Calculated properties

Within PET-MAD-S 1.6 (machine-learned potential), Al₂BaGa₃Zn₂ in Cm is found to have a bulk elastic modulus of 56 GPa.

CuSiO₃·H₂O dioptase was studied in SCAN, where its bulk elastic modulus equals 101 GPa.

Ba2SrRuO6 in Fm-3m was studied in PET-OMat-S (machine-learned potential), where its bulk elastic modulus equals 102 GPa.

Within r²SCAN, Ca₃FeO₆ in R3̄ is found to have a bulk elastic modulus of 112 GPa.

O₆Tl₂U in Pbcn was studied in r2SCAN+rVV10, where its bulk elastic modulus equals 119 GPa.

Within r²SCAN, SrGa in P-1 is found to have a bulk elastic modulus of 33 GPa.

CoPt₄Zn in P4/mmm was studied in r²SCAN, where its bulk elastic modulus equals 233 GPa.

Within r²SCAN, AlSnV₆ in Pm3̄ is found to have a bulk elastic modulus of 121 GPa.

IrSn₂ in Fm3̄m was studied in r²SCAN, where its bulk elastic modulus equals 129 GPa.

B₂BiKO₆ in R3̄ was studied in SevenNet-l3i5 (machine-learned potential), where its bulk elastic modulus equals 45 GPa.

CHfZr in Pmn2₁ was studied in PET-OMat-S (machine-learned potential), where its bulk elastic modulus equals 164 GPa.

Mg₃Se₂Te in Imm2 was studied in PET-MAD-S 1.6 (machine-learned potential), where its bulk elastic modulus equals 43 GPa.

Within r2SCANh, tetragonal thallium indium diselenide is found to have a bulk elastic modulus of 28 GPa.

CoV₁₁ in Immm was studied in r²SCAN, where its bulk elastic modulus equals 188 GPa.

Within r2SCAN+rVV10, BaSb2S4 in P21/c is found to have a bulk elastic modulus of 33 GPa.

Within PBEsol, Rb2ScRuO6 in Fm-3m (on the lattice of K2ScRuO6) is found to have a bulk elastic modulus of 166 GPa.

Al₆Ni₅Pd in Cmmm was studied in r²SCAN, where its bulk elastic modulus equals 175 GPa.

Nb₃PdTi₄ in Pmmm was studied in r²SCAN, where its bulk elastic modulus equals 134 GPa.

Within r2SCAN+rVV10, inverse perovskite Ba₃OPb in Pm3̄m is found to have a bulk elastic modulus of 41 GPa.

Within r²SCAN, Ir₅Mo₂Rh in Amm2 is found to have a bulk elastic modulus of 355 GPa.

Within r²SCAN, LaAgZn in Imm2 is found to have a bulk elastic modulus of 60 GPa.

Ni₉ScZr₂ in P4/mmm was studied in r²SCAN, where its bulk elastic modulus equals 178 GPa.

Within r2SCAN+rVV10, C₁₂H₁₄CuN₄O₄ in Fdd2 is found to have a bulk elastic modulus of 14 GPa.

Within r²SCAN, O₆SrTeV in P312 is found to have a bulk elastic modulus of 104 GPa.